DFT (LDA) predicts that TiCoSi in #62 has a volume of the conventional unit cell (Z = 4) of 147.6 Å³.

MS2 predicts that AuAlGeSe4 in #82 has a volume of the conventional unit cell (14 atoms) of 344.6 Å³.

DFT-PBE gives B2 IrAl in #221 a volume of the conventional unit cell of 27.48 Å³ and a number of formula units Z of 1.

DFT-PBEsol predicts that Pt has a volume of the conventional unit cell (4 atoms) of 60.08 Å³.

PBEsol+D3(BJ) gives β-CsCl a volume of the conventional unit cell of 302.7 Å³, a number of formula units Z of 4 and a volume per atom of 37.84 Å³.

PET-OMat-S (machine-learned potential) gives Nb5Au in #123 a volume of the conventional unit cell of 109.7 Å³ and a number of formula units Z of 1.

r2SCAN+rVV10 gives In5As3S3 in Cm a volume of the conventional unit cell of 603.0 Å³ and a number of atoms in the cell of 22.

rVV10 gives tetradymite-type Sb2SeTe2 a volume of the conventional unit cell (hexagonal axes) of 482.4 Å³ and a number of formula units Z of 3.

rev-vdW-DF2 gives Hf2PtTe6 in #148 a volume of the conventional unit cell (hexagonal axes) of 795.6 Å³, a number of formula units Z of 3 and a volume per atom of 29.47 Å³.

DFT (r2SCAN) predicts that Sr4CoFeN4 in #11 has a volume of the conventional unit cell of 1470 Å³ and a number of formula units Z of 8.

DFT-PBEsol gives Mn3Ge in #194 a volume of the conventional unit cell of 91.97 Å³ and a number of atoms in the cell of 8.

r2SCAN+rVV10 predicts that Li2ReCl6 in #162 (remark: not the ground state) has a volume of the conventional unit cell of 193.0 Å³ and a number of formula units Z of 1.

r2SCAN+U predicts that Mn2W3O8 in #186 has a volume of the conventional unit cell of 303.7 Å³ and a number of formula units Z of 2.

DFT (r2SCAN) predicts that Sc12Co6Ge in Im-3 has a volume of the conventional unit cell (Z = 2) of 707.2 Å³ and a volume per atom of 18.61 Å³.

PET-OMAD-S (machine-learned potential) gives scheelite-type PbWO4 a volume of the conventional unit cell (24 atoms) of 356.3 Å³.

vdW-DF-cx predicts that Cs2TiClBr5 in #107 has a volume of the conventional unit cell (18 atoms) of 580.3 Å³.